[DFT-r2SCAN] Na2HfTe3O12 (R-3m): valence-band hole effective mass within the ab plane = 5.3 mₑ, hole mass parallel to the c-axis = 1.6 mₑ
[r2SCAN shifted to the HSE06 gap] Na4OsO5 (I4): photon energy hν at the 10 per micron onset of direct absorption = 1.76 eV, ideal solar conversion efficiency of a 0.5 micron thick PV cell without phonon-assisted absorption = 21.2 %
[DFT-HSE06] Cu2SiS3 (Cmc21), (010)-oriented surface, Cu2SiS3 termination above Cu2SiS3, from the bulk band edges: E_vac − E_VBM = 5.92 eV
[DFT-r2SCAN] Na3PuV2Se6 (C2/m): cell volume per atom = 22.6 A^3/atom